Computed values

compound  symmetry  theory  result
Sc-Cu-Bi compound Sc5Cu2Bi  I4/mcm  r²SCAN  field gradient Vzz (Cu) 4.18 ×10²¹ V/m²; field gradient's asymmetry (Cu) 0.28; quadrupole coupling size (Cu) 22.2 MHz; highest NQR line (Cu) 11.3 MHz; field gradient Vzz (Bi) -13.2 ×10²¹ V/m²; field gradient's asymmetry (Bi) 0.00
Y-Ni-Rh-Ga compound YNiRhGa2  P4/nmm  r²SCAN  field gradient Vzz (Y) -1.09 ×10²¹ V/m²; field gradient's asymmetry (Y) 0.00; field gradient Vzz (Rh) 8.69 ×10²¹ V/m²; field gradient's asymmetry (Rh) 0.00